Calculated properties

Ag₃Au₃Sn₂ [R3m]; DFT-r2SCAN; unit cell volume (hexagonal axes) 462.3 Å³; number of atoms in the cell 24
Pt₂InSn [P4/mmm]; LAK; unit cell volume 76.21 Å³; number of atoms in the cell 4